DFT results

crystal; space group; system; functional; remark; result
intermetallic Fe₂Rh₃; I4/mmm, No. 139; -; r2SCAN meta-GGA; metallic, and in good metals electrons carry most of the heat; "B/G 2.18; speed of longitudinal sound waves 5.87 km/s; transverse elastic wave velocity vt 3.13 km/s; mean sound velocity vm 3.50 km/s; ΘD 436 K; κL,min 1.2 W/m·K"
Na₃POS₃; Cmc2₁, No. 36; at a temperature of 300 K; r2SCAN meta-GGA; -; "frequency at 50% cumulative lattice thermal conductivity for 100 nm grains 47 1/cm; frequency at 90% cumulative lattice thermal conductivity for 100 nm grains 538 1/cm"
Zn₈SeTe₇; P3m1, No. 156; (101̄0) in-plane biaxial strain of -3%; PET-OMAD-S (machine-learned potential); -; lowest zone-centre optic mode frequency (negative when imaginary) 18.84 1/cm
strontium bromide (SrBr₂); Pnma, No. 62; -; r2SCAN+rVV10; -; "m*_DOS (electrons) 0.34 m₀; Nc at 300 K 4.9e+18 cm^-3; energy distance from the lowest conduction band to the next 0.22 eV; effective mass of holes 2.1 m₀; valence-band density-of-states effective mass 2.1 m₀; Nv at 300 K 7.4e+19 cm^-3"